{"formula": "hexagonal BaAuSn", "sg": "P6_3/mmc", "xc": "hybrid DFT (HSE06)", "elastic stiffness constant C33 [GPa]": 47.15, "elastic stiffness constant C44 [GPa]": 16.93, "ν_VRH": 0.387, "polycrystalline longitudinal elastic wave velocity v_l [km/s]": 2.715, "S-wave velocity of the polycrystalline material [km/s]": 1.166, "Debye temperature from elastic constants [K]": 122.8}
{"formula": "rhombohedral CdAlSbS(11-20)", "sg": "R3m", "case": "t_film = 10.6 Å", "xc": "hybrid DFT (HSE06)", "specific surface energy [J m-2]": 0.44}
{"formula": "trigonal SrPbHgCl6", "sg": "P-31c", "xc": "r²SCAN+rVV10", "V_zz(Cl) [×10²¹ V/m²]": 9.80, "quadrupole asymmetry parameter for chlorine": 0.65, "Cl quadrupolar coupling constant C_Q (absolute value) [MHz]": 19.4, "highest ν_NQR(Cl) [MHz]": 10.3}
{"formula": "VAl", "sg": "P4/mmm", "case": "no spin", "xc": "DFT (r2SCAN)", "mass per unit volume [g/cm³]": 4.60, "cohesive energy E_c [eV per atom]": 4.40, "Fermi-level density of states [per eV per atom]": 0.618}